Computed values

rhombohedral Cr5Ga2C3 in R-3m by PET-OMat-S (machine-learned potential) → volume of the conventional unit cell (hexagonal axes) 320.6 Å³, number of formula units Z 3
rhombohedral La2Tm4O9 in R-3 by DFT (r2SCAN) → volume of the conventional unit cell (hexagonal axes, Z = 3) 736.7 Å³